We ran r2SCAN on AgZn(SO4)2 (C2/m) and found that its VB1–VB2 splitting in the spin channel of the VBM is 0.05 eV.
We ran r2SCAN+U+rVV10 on monoclinic thallium cobalt bromide (Tl₂Co₃Br₈) (#12) and found that its VB1–VB2 splitting in the spin channel of the VBM is 0.04 eV.